Simulation summary

When 2H-NbS2 is calculated with rev-vdW-DF2, the volume of the conventional unit cell is 114.5 Å³ and the number of formula units Z is 2.
We ran r2SCAN on Ag4Au4As [I4/mmm] and found that its cell volume (18 atoms) is 316.6 Å³.
When Cs2GeCl2Br2 [I4/mmm] is calculated with PBEsol, the cell volume V is 487.3 Å³, the number of formula units Z is 2 and the volume per atom is 34.81 Å³.
When SrCaTi2O6 [P4mm] is calculated with MACE-MPA-0+D3(BJ) (machine-learned potential), the cell volume is 118.4 Å³ and the number of formula units Z is 1.
We ran PBEsol on Ag8Cs2Te3Se3 [Pmm2] and found that its unit-cell volume is 417.5 Å³ and its number of formula units Z is 1.
When Al3NPAs [P3m1] is calculated with vdW-DF3-opt2, the unit cell volume (Z = 1) is 106.9 Å³ and the volume per atom is 17.81 Å³.
We ran SevenNet-l3i5 (machine-learned potential) on ScVTa2O8 [P2] and found that its conventional cell volume (12 atoms) is 140.5 Å³.
When GaInSbP [Cm] is calculated with PET-OMat-S+D3(BJ) (machine-learned potential), the volume of the conventional unit cell is 646.8 Å³ and the number of formula units Z is 6.
When C14H8N2Se3 [Pca21] is calculated with rVV10, the unit-cell volume is 1301 Å³ and the number of atoms in the cell is 108.
We ran HSE06 on AgCu2 [P63/mmc] and found that its unit-cell volume (Z = 2) is 84.79 Å³.
When B2AsSb [P3m1] is calculated with revPBE, the cell volume (4 atoms) is 65.27 Å³.
When Cs2CuNbSe4 [Fddd] is calculated with BLYP, the volume of the unit cell (64 atoms) is 2502 Å³ and the volume per atom is 39.10 Å³.
We ran PBEsol on HfSn5C6 [P31m] and found that its unit cell volume is 198.4 Å³ and its number of formula units Z is 1.
We ran r²SCAN+rVV10 on Al4Ag8Sr [I4/mmm] and found that its cell volume V is 465.7 Å³ and its number of atoms in the cell is 26.
We ran r2SCAN on RhPtO2 [R-3m] and found that its unit-cell volume (hexagonal axes, 12 atoms) is 142.6 Å³.
When AgNiCu4 [Amm2] is calculated with PBEsol, the unit-cell volume is 144.8 Å³, the number of formula units Z is 2 and the volume per atom is 12.07 Å³.
When ZnRbP [P4/nmm] is calculated with r²SCAN+rVV10, the volume of the unit cell is 141.8 Å³, the number of atoms in the cell is 6 and the volume per atom is 23.63 Å³.
When ZnPdMgSr [R3m] is calculated with r²SCAN+SOC, the unit cell volume (hexagonal axes, Z = 3) is 294.0 Å³.
We ran CHGNet 0.3.0 (machine-learned potential) on TiWO4 [Cmmm] (remark: doubtful: it relaxed to a cell whose proportions differ from the given one's by over 8%) and found that its unit-cell volume (Z = 2) is 138.5 Å³.
When In2Al2NAsSb2 [Fmm2] is calculated with HSE06, the volume of the conventional unit cell is 777.3 Å³ and the number of formula units Z is 4.
We ran MACE-MPA-0 (machine-learned potential) on Ga4Ni2LuEr [Amm2] and found that its cell volume V (Z = 2) is 267.6 Å³.
When Ca2ScRuO6 [C2/m] is calculated with PBEsol, the cell volume V (Z = 2) is 236.3 Å³.
We ran r2SCAN on Cr2LiS4 [Fd-3m] and found that its unit-cell volume (Z = 8) is 990.1 Å³.
We ran r²SCAN+U on PaScMnO6 [P312] and found that its volume of the unit cell is 107.7 Å³, its number of formula units Z is 1 and its volume per atom is 11.97 Å³.